Calculated properties

Crystal  Symmetry  Functional  Remark  Result
cubic V<sub>6</sub>AuSi  #200  DFT-LDA  -  magnetic moment 0.00 μB/formula unit
trigonal Fe<sub>2</sub>In<sub>3</sub>  #164  HSEsol  another spin order may be lower  net moment per formula unit 5.12 μB
AlFeO3  Amm2  HSE06 hybrid DFT  not the ground state  net moment per formula unit 5.0 μB
monoclinic RhSeSO<sub>8</sub>  #8  r²SCAN0  another spin order may be lower  magnetic moment 1.00 μB per formula unit
tetragonal Cs<sub>2</sub>TiNiH<sub>6</sub>  #123  r²SCAN+rVV10  the magnetic order is undecided  magnetic moment 1.12 μB per formula unit
CsCu5AuP2  P4/nmm  r2SCAN meta-GGA  -  total spin moment 0.00 μB per formula unit
rhombohedral CuFe<sub>2</sub>O<sub>4</sub>H  #166  r²SCAN+rVV10  -  magnetic moment 0.00 μB/formula unit
double perovskite Sr<sub>2</sub>DyTaO<sub>6</sub>  -  r2SCAN meta-GGA  4f moments left out  total spin moment 0.00 μB/formula unit
cubic Sc<sub>3</sub>SnN  #221  r2SCAN meta-GGA  -  net moment per formula unit 0.00 μB
orthorhombic Ag<sub>2</sub>PbGeS<sub>4</sub>  #40  HSE06 hybrid DFT  -  net moment per formula unit 0.00 μB
tetragonal ScTi<sub>4</sub>In<sub>5</sub>  #123  HSE06 hybrid DFT  doubtful; other calculations of this phase find no net moment  magnetic moment 2.22 μB per formula unit
rhombohedral Co<sub>2</sub>NiAg  #160  DFT (PBE)  another spin order may be lower  magnetic moment per formula unit 3.97 μB